Simulation summary

Task: estimate the r²SCAN result for BaSr4N2Te2 (space group C2/m).
Answer: mean distance from the Te site to its 7 nearest neighbours 3.490 Å